monoclinic Ga₃PtY₃ [C2/m]
functional: r²SCAN
absorption of a small sphere in water (400 to 700 nm): 21 μm²/μm³
absorption of a small sphere in water (700 to 1350 nm): 6.5 μm²/μm³

orthorhombic CaCuO₃Sr [Imm2]
functional: r²SCAN
electron mass (along b): 0.73 m_e
electron mass (along c): 3.5 m_e
electron mass (along a): 35 m_e

Ag2BeGeS4 [I-4], S vacancy
functional: r2SCAN with HSE06 band edges
zero phonon line (electron capture at charge +2): 1.76 eV
relaxation energy (electron capture at charge +2): 0.67 eV
mean phonon energy (electron capture at charge +2): 31 meV
lower bound on the Huang Rhys factor (electron capture at charge +2): 21.5
classical barrier to nonradiative capture (electron capture at charge +2): 0.44 eV
emission peak if radiative (electron capture at charge +2): 1.09 eV

Zr6Ge2N [P-31m], -1% biaxial strain in the (11-20) plane
functional: MS-B86bl
density of states within about 0.2 eV of the Fermi level: 0.728 states/eV per atom

YPt7Sb2 [I4/mmm], 121Sb Mössbauer spectrum
functional: r²SCAN
isomer shift against InSb (Sb): 2.37 mm/s
quadrupole coupling (Sb): 0.52 mm/s
field gradient Vzz (Sb): -1.19 ×10²¹ V/m²
field gradient's asymmetry (Sb): 0.00

Sr3Ca2Bi4 [P21/c]
functional: r2SCAN shifted to the HSE06 gap with spin–orbit coupling
refractive index at 589 nm (at 24° from a): 3.67
refractive index at 589 nm (along b): 3.91
refractive index at 589 nm (at 46° from c): 3.88

MgCoB4 [Pbam]
functional: r²SCAN
permittivity at 633 nm (ε1): 12
permittivity at 633 nm (ε2): 15

Ta4W3Al [Pmmm]
functional: r²SCAN
electrons per atom (filled shells, Ta 5d): 4.0
band centre from the Fermi level (filled shells, Ta 5d): -2.29 eV
electrons per atom (filled shells, W 5d): 5.0
band centre from the Fermi level (filled shells, W 5d): -2.11 eV
electrons per atom (filled shells, Al 3p): 2.4
band centre from the Fermi level (filled shells, Al 3p): -3.18 eV

monoclinic CaI₈In₂ [C2/m]
functional: r2SCAN+rVV10
electrons per atom (filled shells, In 5s): 1.0
band centre from the valence band top (filled shells, In 5s): -5.80 eV
electrons per atom (filled shells, In 5p): 1.6
electrons per atom (filled shells, I 5p): 5.3
band centre from the valence band top (filled shells, I 5p): -1.40 eV

PbMn5Br12 [C2/m]
functional: r2SCAN+U+rVV10
mean electron mass: 1.80 electron masses

hexagonal GeHfMn [P-62m]
functional: r²SCAN
mean energy of a set of vacancies: 2.13 eV

cubic GaNSc₃ [Pm-3m]
functional: r²SCAN
density: 4.35 g/cm³
energy above competing phases: -83 meV/atom
cohesive energy: 5.23 eV/atom
states at Fermi level: 0.44 per eV per atom

triclinic Ca₂CuF₂O₁₀Te₄ [P-1]
functional: r²SCAN
distance to the next valence band of its spin: 0.49 eV

Be3Al2Si6O18 [P6/mcc]
functional: r²SCAN
electron Frohlich coupling: 1.89
electron polaron binding: 207 meV
electron polaron mass: 0.77 m_e
hole Frohlich coupling: 4.78
hole polaron binding: 551 meV
mean longitudinal polar phonon: 107 meV

orthorhombic Ba₂CsPaS₅ [Immm]
functional: r2SCAN+rVV10
electron mass (along a): 2.0 m_e
electron mass (along c): 12 m_e
electron mass (along b): 19 m_e

Na3Ca3GaP4 [P63mc], (10-10) surface, ending in Ca over 2 Na
functional: r²SCAN
calculated gap at face: 1.14 eV